crystal, symmetry, system, functional, remark, result
Nb2Mo3Ge3, I4/m, -, r2SCAN, -, mean atomic volume 15.7 A^3/atom
C30H14F10, P-1, -, r2SCAN+rVV10 shifted to the HSE06 gap, -, direct-transition absorption onset at α = 10 × 10⁴ cm⁻¹ 2.04 eV; ideal PCE at 0.5 μm absorber thickness (direct transitions only) 19.9 %
ZrRuFeSi, F-43m, -, PBEsol+DMFT, -, maximum dynamically screened moment of a d shell in the paramagnetic state 0.009 Bohr magnetons; maximum instantaneous local moment of a d shell 1.643 Bohr magnetons
LaPtIn4Ga2, P4/mmm, -, PBEsol, -, N(E) within ~0.2 eV of EF 0.291 states/eV per atom
Mn6Co5Ge, P3m1, "(0001) surface, slab: large", RPBE, -, RPBE-calculated carbon adsorption energy ΔE_C* 1.57 eV; RPBE-calculated oxygen adsorption energy ΔE_O* -0.34 eV; RPBE adsorption energy difference E_ads(C) − E_ads(O) 1.91 eV
K2VTe3, P-1, -, r2SCAN+rVV10, -, maximum local spin magnetic moment μ_spin within a sphere 0.87 Bohr magnetons
HgCd2BeTe4, P-42m, -, r2SCAN+rVV10, -, net spin moment 0.00 μ_B/atom
LiGaSe2 (lithium gallium selenide), I-42d, -, vdW-DF-C09, -, conduction-band effective mass 0.23 m₀
Tl2MoOF5, I4mm, -, r2SCAN+U+rVV10, -, conduction-band effective mass 4.00 m₀
SnNS, P21/c, -, r2SCAN+rVV10, has imaginary modes; without LO-TO splitting, highest phonon wavenumber at q = 0 (without LO–TO splitting) 2375 cm^-1
LiCaSbCl6, P-31c, -, r2SCAN+rVV10, -, ⟨q_Bader⟩(Li) 0.91 e; ⟨q_Bader⟩(Ca) 1.60 e; ⟨q_Bader⟩(Sb) 1.75 e; ⟨q_Bader⟩(Cl) -0.71 e
Co3Rh3Pt2, Pmmm, -, r2SCAN, -, density of states at the Fermi energy including spin-orbit interaction 0.91 per eV per atom; cohesion energy calculated with SO coupling 5.04 eV/atom
Ba2AuSb3, Fmmm, -, r2SCAN+rVV10, -, unscreened free-electron (Drude) plasma energy 2.48 eV; smallest principal Drude plasma energy ħω_p 1.35 eV; lowest plasmon energy 10.60 eV; solar absorptance of an opaque sample 56 %; daylight transmittance of a 10 nm film 29 %; bandwidth of hyperbolic dispersion 0.00 eV
chalcopyrite BeSnAs2, I-42d, -, r2SCAN, -, one-dimensional r.m.s. amplitude of vibration of beryllium atoms at 298 K 0.098 Å; one-dimensional r.m.s. amplitude of vibration of tin atoms at 298 K 0.087 Å; one-dimensional r.m.s. amplitude of vibration of arsenic atoms at 298 K 0.085 Å
ZrRu6P4, P-6m2, -, HSE12, -, N(E) within ~0.4 eV of EF 0.240 states/eV per atom
C14H18ClNO2, P-1, -, r2SCAN + SOC, -, VB spin splitting 0.00 meV; valence-band spin-splitting strength αv 0.00 eV Å; CB spin splitting 0.00 meV; spin-splitting parameter α of the conduction band 0.00 eV Å